Computed values

Within PBE, ordered Ta0.75Nb0.25C (No. 47) is found to have a cell volume (8 atoms) of 89.74 Å³ and a volume per atom of 11.22 Å³. Ti3WCo2 (No. 123) was studied in EAM (force field), where its cell volume equals 91.08 Å³ and its number of atoms in the cell equals 6. Within r2SCAN, Nb3As2Se5 (No. 136) is found to have a cell volume of 1537 Å³ and a number of formula units Z of 8. Within PBEsol, ordered In0.5Ga0.5As (No. 156) is found to have a cell volume of 305.0 Å³, a number of atoms in the cell of 12 and a volume per atom of 25.42 Å³. Within rev-vdW-DF2, InGaTe2 (P-6m2) is found to have a cell volume (8 atoms) of 267.9 Å³ and a volume per atom of 33.49 Å³. Within MEAM (force field), FeCoNi2 (P4/mmm) is found to have a cell volume of 45.05 Å³, a number of atoms in the cell of 4 and a volume per atom of 11.26 Å³. HfTiVN4 (No. 36) was studied in GFN1-xTB (tight binding) (remark: doubtful: it relaxed to a cell whose proportions differ from the given one's by over 8%), where its cell volume (28 atoms) equals 244.0 Å³. YAl2CNO (No. 166) was studied in MACE-MPA-0+D3(BJ) (machine-learned potential), where its cell volume (hexagonal axes, 36 atoms) equals 435.3 Å³ and its volume per atom equals 12.09 Å³.